DFT results

formula	space group	case	method	result	expt.
CrCuTe4	#10	-	r2SCAN+rVV10	energy above hull 25 meV/atom; cohesive energy 3.20 eV/atom; states at Fermi level 0.26 per eV per atom; unenhanced Sommerfeld coefficient 3.72 mJ/(mol K²); density 6.62 g/cm³; formation energy with spin-orbit coupling -0.211 eV/atom	-
cotunnite (PbCl2)	Pnma	-	DFT (PBEsol)	lowest optical phonon at the zone centre (negative if imaginary) 24.16 cm⁻¹; mean linear thermal expansion coefficient at 300 K 25.82 10⁻⁶/K; mean Grüneisen parameter at 300 K 1.359; heat capacity at constant pressure at 300 K 74.88 J/(mol K); entropy at 298.15 K 133.74 J/(mol K)	linear thermal expansion coefficient = 31 10⁻⁶/K (293 to 393 K), heat capacity = 76.99 J/(mol K) (298 K), standard entropy = 136 J/(mol K) (orthorhombic, 298 K)
BrCoF2	#12	-	r2SCAN+U+rVV10	energy above hull 191 meV/atom; states at Fermi level 0.19 per eV per atom; unenhanced Sommerfeld coefficient 1.84 mJ/(mol K²); density 4.52 g/cm³	-
MgTlBi	F-43m	-	DFT (PBEsol)	lowest optical phonon at the zone centre (negative if imaginary) 55.12 cm⁻¹; mean linear thermal expansion coefficient at 300 K 22.16 10⁻⁶/K; mean Grüneisen parameter at 300 K 1.840; heat capacity at constant pressure at 300 K 75.57 J/(mol K); entropy at 298.15 K 155.88 J/(mol K)	-
monoclinic Cu2GeS3	-	-	DFT (r2SCAN)	vibrational entropy (50 K) 19.8 J/(mol K); vibrational entropy (100 K) 60.0 J/(mol K); vibrational entropy (200 K) 130.8 J/(mol K); vibrational entropy (298 K) 182.4 J/(mol K); vibrational entropy (600 K) 281.4 J/(mol K); vibrational entropy (1000 K) 356.4 J/(mol K)	standard entropy = 190.3 J/(mol K) (298 K, EMF)
AgIn2Te4	#82	-	r2SCAN+rVV10	energy above hull 65 meV/atom; cohesive energy 2.92 eV/atom; states at Fermi level 0.62 per eV per atom; unenhanced Sommerfeld coefficient 10.15 mJ/(mol K²); density 6.02 g/cm³; formation energy with spin-orbit coupling -0.281 eV/atom	-
Mg6As	Pmmn	-	PET-MAD, harmonic, at constant volume, on a structure that the potential relaxed and DFT didn't	harmonic heat capacity at 298 K by a learned potential 162.4 J/(mol K)	-
O6Rb3Sr2U	#12	-	r2SCAN+U	isochoric heat capacity (50 K) 78 J/(mol K); isochoric heat capacity (100 K) 154 J/(mol K); isochoric heat capacity (200 K) 235 J/(mol K); isochoric heat capacity (298 K) 265 J/(mol K); isochoric heat capacity (600 K) 290 J/(mol K); isochoric heat capacity (1000 K) 296 J/(mol K)	-
BiO6Ru2	#162	+1% equibiaxial strain in (0001)	PBEsol+DMFT	electronic heat capacity coefficient γ 64.350 mJ/(mol K²)	-
WFeB	Pnma	-	DFT (r2SCAN)	energy above hull 14 meV/atom; cohesive energy 6.58 eV/atom; states at Fermi level 0.57 per eV per atom; unenhanced Sommerfeld coefficient 4.02 mJ/(mol K²); density 13.25 g/cm³; formation energy with spin-orbit coupling -0.289 eV/atom	-
Ni2Pd6Ti	#12	-	DFT (r2SCAN)	energy above hull 83 meV/atom; cohesive energy 4.54 eV/atom; states at Fermi level 0.80 per eV per atom; unenhanced Sommerfeld coefficient 17.10 mJ/(mol K²); density 10.57 g/cm³	-
Cm6HfO12	R-3	-	DFT (r2SCAN)	isochoric heat capacity (50 K) 0.58 k_B per atom; isochoric heat capacity (100 K) 1.27 k_B per atom; isochoric heat capacity (200 K) 2.18 k_B per atom; isochoric heat capacity (298 K) 2.55 k_B per atom; isochoric heat capacity (600 K) 2.87 k_B per atom; isochoric heat capacity (1000 K) 2.96 k_B per atom	-